Computed values

Cu1 Mg2 Ni1 [No. 225] was studied in DFT-r2SCAN, where its volume of the conventional unit cell (Z = 4) equals 230.1 Å³.
Within DFT-r2SCAN, Ca3 N6 U1 Zr2 [No. 12] is found to have a unit cell volume (Z = 2) of 330.0 Å³.